{"formula": "Mg2ZrCo", "sg": "P4mm", "xc": "r²SCAN", "magnetic moment per formula unit [μB]": 0.00}
{"formula": "rhombohedral InNiO3", "sg": "#161", "xc": "MGGAC", "magnetic moment per formula unit [μB]": 1.00}